First-principles data

GFN1-xTB (tight binding) predicts that Ge2Si3 [R-3m] has a unit cell volume (hexagonal axes, 30 atoms) of 686.6 Å³.

r²SCAN+rVV10 predicts that Cr$_{2}$ZrTe$_{4}$ [P2$_{1}$/m, no. 11] has a unit-cell volume (14 atoms) of 358.5 Å³.